Within r2SCAN, Y$_{5}$Pt$_{2}$ (space group C2/c) is found to have an average QTAIM charge of Y of 1.25 e and an average QTAIM charge of Pt of -3.13 e.

Sn$_{3}$As$_{4}$ (space group C2/m) was studied in r²SCAN+rVV10, where its average QTAIM charge of Sn equals 0.74 e and its average QTAIM charge of As equals -0.55 e.

C$_{12}$H$_{8}$O$_{4}$Pb (space group C2/c) was studied in r²SCAN+rVV10, where its average QTAIM charge of Pb equals 1.45 e, its average QTAIM charge of H equals 0.08 e, its average QTAIM charge of C equals 0.24 e and its average QTAIM charge of O equals -1.25 e.

elpasolite Cs2KInF6 (space group Fm-3m) was studied in r2SCAN, where its average QTAIM charge of Cs equals 0.92 e, its average QTAIM charge of K equals 0.89 e, its average QTAIM charge of In equals 2.17 e and its average QTAIM charge of F equals -0.82 e.

Within r²SCAN+rVV10, Pu$_{2}$Se$_{3}$ (space group Pnma) is found to have an average QTAIM charge of Pu of 1.71 e and an average QTAIM charge of Se of -1.14 e.

Within r2SCAN, YPd$_{7}$Sb$_{2}$ (space group I4/mmm) is found to have an average QTAIM charge of Y of 1.74 e, an average QTAIM charge of Pd of -0.41 e and an average QTAIM charge of Sb of 0.56 e.

Within r2SCAN, Pd$_{4}$CuSb (space group C2/m) is found to have an average QTAIM charge of Pd of -0.22 e, an average QTAIM charge of Cu of 0.26 e and an average QTAIM charge of Sb of 0.61 e.

Ca$_{2}$NiPt$_{3}$As$_{4}$ (space group P-4m2) was studied in r2SCAN, where its average QTAIM charge of Ca equals 1.46 e, its average QTAIM charge of Ni equals 0.05 e, its average QTAIM charge of Pt equals -0.82 e and its average QTAIM charge of As equals -0.13 e.